First-principles data

DFT (r2SCAN) run on CuZn2GaTe4 (I-42m) finished: energy of formation = -0.5 eV per atom
r2SCAN+U run on monoclinic V2Tm5O12 (C2/m) finished: nearest neighbours (V–O) = 1.83 Å, nearest neighbours (Tm–O) = 2.23 Å
r2SCAN+rVV10 run on MgMnTe2 (P-4m2) finished: net moment = 0.0 μB per atom
DFT (r2SCAN) run on hexagonal AlCrTiC (P63mc) finished: shear modulus = 122 GPa, Young's modulus = 282 GPa, Poisson ratio = 0.16, density = 4.62 g/cm³, hydrostatic bulk modulus = 136 GPa, universal anisotropy index = 0.04
hybrid DFT (HSE06) run on hexagonal Mo3AsP2 (P-6m2) finished: density of states within about 0.2 eV of the Fermi level = 0.311 states/eV per atom, shear modulus (Hill average) = 148.1 GPa, Young's modulus (Hill average) = 367.8 GPa, elastic constant C11 = 369.2 GPa, elastic constant C12 = 128.1 GPa, elastic constant C13 = 166.3 GPa
r2SCAN+rVV10 run on monoclinic Au2RbCs3Sb2 (Pm) finished: electrons per atom (filled shells, Cs 5p) = 6.0, band centre from the valence band top (filled shells, Cs 5p) = -9.83 eV, electrons per atom (filled shells, Rb 4p) = 6.0, band centre from the valence band top (filled shells, Rb 4p) = -12.38 eV, electrons per atom (filled shells, Au 5d) = 9.8, band centre from the valence band top (filled shells, Au 5d) = -3.78 eV
DFT (r2SCAN) run on orthorhombic W4Ta3Ti (Immm) finished: plasma frequency = 5.97 eV, rms Fermi velocity = 4.96 ×10⁵ m/s, resistivity times mean free path = 7.38 ×10⁻¹⁶ Ω m², lowest plasma frequency = 4.76 eV, highest plasma frequency = 6.64 eV, resistivity times mean free path along best axis = 6.09 ×10⁻¹⁶ Ω m²
DFT (r2SCAN) run on orthorhombic CuCo2Ge2 (Pmma) finished: field gradient Vzz (Cu) = 4.85 ×10²¹ V/m², field gradient's asymmetry (Cu) = 0.12, quadrupole coupling size (Cu) = 25.8 MHz, highest NQR line (Cu) = 12.9 MHz
DFT (r2SCAN) run on orthorhombic SnInMgSc (Pmmm) finished: field gradient Vzz (Sn) = 15.4 ×10²¹ V/m², field gradient's asymmetry (Sn) = 0.79
DFT (r2SCAN) run on AuZr4N3 (P63/mmc) finished: colour CIELAB (L*) = 83, colour CIELAB (a*) = -2, colour CIELAB (b*) = 7, colour CIELAB (C*) = 8
DFT-LDA run on cubic GaZnAgIr (F-43m) finished: lowest optical phonon at the zone centre (negative if imaginary) = 120.7 cm⁻¹
r2SCAN+U run on gillespite-type CrCaSi4O10 finished: rms displacement along one axis at 0 K (Ca) = 0.050 Å, rms displacement along one axis at 0 K (Cr) = 0.043 Å, rms displacement along one axis at 0 K (Si) = 0.042 Å, rms displacement along one axis at 0 K (O) = 0.063 Å
HSE06 + SOC run on wolframite-type magnesium molybdate, holes finished: Seebeck coefficient at 300 K (doping 1e+18 per cm³) = 742 μV/K, Seebeck coefficient at 300 K (doping 1e+19 per cm³) = 544 μV/K, Seebeck coefficient at 300 K (doping 1e+20 per cm³) = 346 μV/K, Seebeck coefficient at 300 K (doping 1e+21 per cm³) = 154 μV/K
r2SCANh run on monoclinic Cr3AlFe5Ni3O15N (Cm) finished: band gap by r2SCANh = 2.19 eV, excess of the least direct gap over the band gap by r2SCANh = 0.22 eV
DFT (r2SCAN) run on cubic AuFe4Hf (F-43m) finished: reflectance (450 nm) = 52 %, reflectance (550 nm) = 60 %, reflectance (633 nm) = 61 %, reflectance (650 nm) = 61 %
DFT (r2SCAN) run on cubic AgNi4Zr (F-43m) finished: mean Bader basin volume (Zr) = 12.8 Å³, mean Bader basin volume (Ni) = 12.2 Å³, mean Bader basin volume (Ag) = 16.4 Å³